DFT results

Compound & Space group & Functional & Result \\
\hline
Sr2Rh12Si7 & P-6, hexagonal & r²SCAN & volume of the conventional unit cell (Z = 1) 316.5 Å³ \\
Mo2S3Te & P3m1, trigonal & PBE+D3(BJ) & volume of the conventional unit cell 112.6 Å³; number of formula units Z 1 \\
Au3Zn & P-6m2 & PBE & volume of the conventional unit cell 68.73 Å³; number of atoms in the cell 4 \\
TiPtAl2 & P4/mmm, tetragonal & LDA & volume of the conventional unit cell (4 atoms) 58.93 Å³ \\
CaPtSb & Pnma, orthorhombic & r²SCAN & volume of the conventional unit cell (Z = 4) 267.8 Å³ \\
alpha-LaB3O6 & - & r²SCAN & volume of the conventional unit cell (40 atoms) 422.4 Å³ \\
Te4As3PI4 & P3m1, trigonal & LDA & volume of the conventional unit cell (Z = 1) 359.6 Å³; volume per atom 29.97 Å³ \\
Cu2RuBr6 & R-3 & rVV10 & volume of the conventional unit cell (hexagonal axes, 27 atoms) 655.6 Å³ \\
Hf3Te2 & I4/mmm, tetragonal & r2SCAN+rVV10 & volume of the conventional unit cell 247.6 Å³; number of atoms in the cell 10 \\
ScTiN2 & P6_3/mmc, hexagonal & r²SCAN & volume of the conventional unit cell 82.80 Å³; number of formula units Z 2 \\
Rb2Sr3I8 & C2/m, monoclinic & r²SCAN & volume of the conventional unit cell (Z = 2) 1374 Å³; volume per atom 52.86 Å³ \\
W3NbSe2Te6 & Pm, monoclinic & optB88-vdW & volume of the conventional unit cell 317.7 Å³; number of atoms in the cell 12; volume per atom 26.48 Å³ \\
Tl2Ni3S4 & Fddd, orthorhombic & PBE & volume of the conventional unit cell (72 atoms) 1562 Å³ \\
Cs3RbPd2H8 & P-4, tetragonal & r²SCAN & volume of the conventional unit cell 331.2 Å³; number of atoms in the cell 14; volume per atom 23.66 Å³ \\
Sr2Cu2GeSi & P4mm, tetragonal & optPBE-vdW & volume of the conventional unit cell 135.5 Å³; number of formula units Z 1 \\
TaNbC2 & P-6m2, hexagonal & r²SCAN & volume of the conventional unit cell 52.40 Å³; number of formula units Z 1 \\
ZrTe & I4_1md, tetragonal & r2SCAN+SOC & volume of the conventional unit cell 194.6 Å³; number of formula units Z 4; volume per atom 24.32 Å³ \\
Cr3MnO8 & Cm, monoclinic & PET-OMat-S (machine-learned potential) & volume of the conventional unit cell 277.0 Å³; number of atoms in the cell 24 \\
NaMgZnTa2N5 & Cc, monoclinic & HSE06 & volume of the conventional unit cell 550.0 Å³; number of formula units Z 4 \\
VPd15In4 & P4/mmm, tetragonal & r²SCAN & volume of the conventional unit cell (20 atoms) 313.4 Å³ \\
AlInGa4As6 & Cm, monoclinic & PBEsol & volume of the conventional unit cell 564.9 Å³; number of formula units Z 2; volume per atom 23.54 Å³ \\
BeAg2IBr3 & Cm & PET-OMAD-S (machine-learned potential) & volume of the conventional unit cell (Z = 2) 416.4 Å³ \\
DyNi4P2 & P42/mnm & PBE & volume of the conventional unit cell 180.6 Å³; number of atoms in the cell 14 \\
V2Se3SH2 & Cm, monoclinic & rev-vdW-DF2 & volume of the conventional unit cell (32 atoms) 466.6 Å³ \\